Within r2SCAN+rVV10 shifted to the HSE06 gap, TmYAg$_{2}$Te$_{4}$ (space group #35) is found to have a refractive index along the a axis at 589 nm of 3.75, a n (E ∥ b, λ = 589 nm) of 3.75 and a refractive index at 589 nm for light polarized along c of 3.67.
Na$_{5}$SrTaP$_{4}$ (space group #9) was studied in HSE06 hybrid DFT, where its computed VBM–CBM gap equals 1.98 eV.
Within HSE06 hybrid DFT, YbLi₄N₂ (space group I4₁/amd) is found to have a computed VBM–CBM gap of 0.79 eV.
Within r2SCAN meta-GGA, BaPd$_{5}$Si$_{2}$ (space group #71) is found to have a 5p orbital population per Ba atom (occupied states) of 6.0, an occupied Ba 5p band center relative to the Fermi level of -13.54 eV, a 4d orbital population per Pd atom (occupied states) of 9.4, an occupied Pd 4d band center relative to the Fermi level of -3.46 eV, a 3p orbital population per Si atom (occupied states) of 2.9 and an occupied Si 3p band center relative to the Fermi level of -4.03 eV.
Within r2SCAN meta-GGA, the (11-20) surface plane of SrCuGe (space group #194) (4.1 Å film) is found to have a work function Φ of 3.24 eV.
Zr$_{2}$PdAl$_{2}$ (space group #127) was studied in r2SCAN+rVV10, where its D(E) averaged from about 0.2 eV below to about 0.2 eV above E$_{F}$ equals 0.393 states/eV per atom.
VAsP (space group #12) was studied in r2SCAN meta-GGA, where its formation enthalpy equals -0.54 eV atom⁻¹.
Neutral $\mathrm{N_{i}}$ in YbIr$_{2}$ (space group #227) (24-atom cell) was studied in HSE06 hybrid DFT, where its D(E) averaged from about 0.4 eV below to about 0.4 eV above E$_{F}$ equals 0.433 states/eV per atom.
Within r2SCAN+rVV10, monolayer PdSe$_{2}$ on a RhTe$_{2}$ electrode is found to have an energy per unit area to separate the interface into unrelaxed slabs of 0.330 J/m2, a height of the monolayer above the substrate surface of 3.09 Å and a work function Φ of the contact of 5.18 eV.
rhodonite (manganese metasilicate) (at 300 K) was studied in r2SCAN+U, where its lattice thermal conductivity κ$_{L}$ in the a direction equals 2.0 W/m·K, its phonon thermal conductivity along b equals 1.9 W/m·K and its lattice thermal conductivity along the c axis equals 2.0 W/m·K.
(La$_{2}$O$_{3}$)$_{0.471}$(HfO$_{2}$)$_{0.441}$(ZrO$_{2}$)$_{0.088}$ glass was studied in r2SCAN+rVV10 (remark: a learned potential made the glass), where its mean Born effective charge of hafnium equals 4.81 e, its mean Born effective charge of lanthanum equals 4.16 e, its mean Born effective charge of oxygen equals -2.62 e and its mean Born effective charge of zirconium equals 4.85 e.
K2TlNpBr6 (space group P21/c) was studied in r2SCAN+U, where its formation enthalpy equals -1.79 eV atom⁻¹.
Within r2SCAN+rVV10 shifted to the HSE06 gap, YMnInTe$_{3}$ (space group #63) is found to have a computed onset–gap separation (E$_{onset}$ − E$_{gap}$) of 0.23 eV, a lowest photon energy with direct absorption coefficient α$_{dir}$ ≥ 10 μm⁻¹ of 2.25 eV, an α$_{direct}$ at λ = 589 nm of 4.7 per μm and an ideal solar conversion efficiency of a 0.5 micron thick PV cell without phonon-assisted absorption of 24.0 %.
Rb$_{3}$Na$_{2}$PuF$_{9}$ (space group #164) was studied in r2SCAN+U, where its Pu-projected spin moment magnitude from a calculation with spin-orbit coupling equals 3.34 μ_B and its total spin moment M$_{spin}$ with spin–orbit coupling (SOC) equals 3.84 μB per formula unit.
Within r2SCAN meta-GGA, Co$_{2}$NiAl$_{3}$ (space group #123) is found to have a 11 component of the elastic stiffness tensor in Voigt notation of 280 GPa, a 12 component of the elastic stiffness tensor in Voigt notation of 132 GPa, a 13 component of the elastic stiffness tensor in Voigt notation of 124 GPa, a 33 component of the elastic stiffness tensor in Voigt notation of 273 GPa, a 44 component of the elastic stiffness tensor in Voigt notation of 149 GPa and a 66 component of the elastic stiffness tensor in Voigt notation of 149 GPa.
Nd$_{3}$FeSn (space group #221) was studied in PET-OMat-S (machine-learned potential), where its shear modulus (VRH average) equals 21.01 GPa, its isotropic Young's modulus in the Voigt–Reuss–Hill (VRH) scheme equals 54.45 GPa, its elastic modulus C$_{11}$ equals 78.73 GPa, its elastic modulus C$_{12}$ equals 27.28 GPa, its elastic modulus C$_{44}$ equals 18.34 GPa and its ν$_{VRH}$ equals 0.296.
Li on Mg's site in Mg2InPN4 (space group Pmn21) (in equilibrium with the phases into which the crystal would decompose) was studied in r2SCAN with HSE06 band edges (remark: further charges may be stable), where its defect formation enthalpy with the Fermi energy at midgap equals 1.00 eV.
Ge$_{22}$As$_{44}$Se$_{34}$ glass was studied in r2SCAN+rVV10 (remark: a learned potential made the glass; this method failed its lab check; its conductivities tend to be low), where its κ at 300 K in the Allen-Feldman model equals 0.167 W/m·K and its 300 K thermal diffusivity equals 0.117 mm²/s.
K$_{2}$LiNp$_{3}$S$_{8}$ (space group #1) was studied in r2SCAN+rVV10, where its spin splitting between the valence band edges equals 0.76 eV and its onset of opposite-spin states above the bottom of the conduction band equals 1.08 eV.
Within r2SCAN meta-GGA, ScNiRh4In2 (space group P4/mmm) is found to have a maximum integrated spin magnetization within an atomic sphere of 1.13 μ_B.
Ba$_{3}$Al$_{3}$N$_{5}$ (space group #2) was studied in r2SCAN meta-GGA, where its electron effective mass equals 1.30 m0.
In$_{7}$N$_{3}$As$_{3}$Sb (space group #44) (-2.4% uniaxial strain along [001], other dimensions held) was studied in DFT (PBEsol), where its lowest optical phonon frequency at Γ (imaginary shown as negative) equals 21.74 cm^-1.
Ga$_{2}$Al$_{2}$Sb$_{2}$O$_{9}$ (space group #55) (at 600 K) was studied in r2SCAN meta-GGA, where its phononic part of the thermal conductivity equals 2.4 W/m·K, its lattice thermal conductivity κ$_{l}$ in the absence of isotopic disorder equals 2.4 W/m·K, its lattice thermal conductivity κ$_{L}$ for 100 nm grains equals 2.0 W/m·K, its lattice heat diffusivity equals 0.78 mm²/s and its constant-volume volumetric heat capacity ρc_v equals 3.11 MJ/(m³ K).
Within PET-MAD-S 1.6+D3(BJ) (machine-learned potential), Ga$_{9}$NAs$_{8}$ (space group #157) (+2.4% biaxial strain in the (10-10) plane) is found to have a lowest optical phonon frequency at Γ (imaginary shown as negative) of 60.19 cm^-1.